First-principles data

Q: What does DFT (r2SCAN) give for the (111) surface of RhNbO4 (space group Pbcn)?
A: The r2SCAN molecular adsorption energy of H2 is -0.90 eV.